{"compound": "L21 Cu2GaSc(110)", "system": "Cu2GaSc termination above Cu2GaSc", "method": "r2SCAN", "surface energy [J/m2]": 1.53}
{"compound": "triclinic BiCuO8W2", "space_group": "#2", "system": "F at the O position (F_{O}), site multiplicity 2, Wyckoff letter i, coordinates 0.5, 0.73, 0.92", "method": "r2SCAN with HSE06 band edges", "remark": "further charges may be stable", "zero phonon line (hole capture at charge 0) [eV]": 1.54, "relaxation energy (hole capture at charge 0) [eV]": 0.65, "mean phonon energy (hole capture at charge 0) [meV]": 67, "lower bound on the Huang Rhys factor (hole capture at charge 0)": 9.8, "classical barrier to nonradiative capture (hole capture at charge 0) [eV]": 0.30, "emission peak if radiative (hole capture at charge 0) [eV]": 0.89}
{"compound": "orthorhombic magnesium sesquicarbide", "space_group": "#58", "method": "r2SCAN", "rms displacement along one axis at 0 K (Mg) [Å]": 0.054, "rms displacement along one axis at 0 K (C) [Å]": 0.057}
{"compound": "tetragonal BeMnS2", "space_group": "#122", "system": "at a pressure of 4.5 GPa", "method": "r2SCAN", "net magnetic moment [μB/atom]": 0.00}
{"compound": "GaAlNP", "space_group": "R3m", "method": "PBEsol", "volume [Å³/atom]": 15.3}
{"compound": "tetragonal NdSbSc(101)", "space_group": "#139", "system": "half a layer of Sc termination above Nd", "method": "r2SCAN+rVV10", "remark": "4f moments left out", "moment within spheres of topmost atoms (Sc) [μB]": 0.55}
{"compound": "monoclinic Se6Tl3U2Y", "space_group": "#12", "method": "r2SCAN+rVV10", "largest spin moment within a sphere [μB]": 2.61}
{"compound": "orthorhombic Au2CaLa3", "space_group": "#26", "method": "r2SCAN", "remark": "metallic, and in good metals electrons carry most of the heat", "bulk over shear modulus": 3.00, "longitudinal sound speed [km/s]": 2.83, "transverse sound speed [km/s]": 1.36, "mean sound speed [km/s]": 1.53, "Debye temperature [K]": 146, "minimum lattice thermal conductivity [W/(m K)]": 0.32}
{"compound": "Zr2NbIn", "space_group": "P4/mmm", "method": "HSE06", "density of states within about 0.2 eV of the Fermi level [states/eV per atom]": 0.765, "mean Fermi velocity [10⁵ m/s]": 4.317}
{"compound": "monoclinic CrFO4S", "space_group": "#15", "method": "r2SCAN+U", "volume [Å³/atom]": 11.4}
{"compound": "monoclinic Bi4Ca2HfY", "space_group": "#10", "method": "r2SCAN+rVV10", "unscreened plasma energy of free electrons [eV]": 2.81, "least unscreened plasma energy over polarisations [eV]": 2.18, "lowest plasmon [eV]": 14.10, "sunlight absorbed by an opaque piece [%]": 58, "daylight through a 10 nm film [%]": 47, "width of hyperbolic range [eV]": 0.00}
{"compound": "amorphous Ge18Se48Te34", "method": "r2SCAN+rVV10", "remark": "a learned potential made the glass", "density [g/cm³]": 4.73}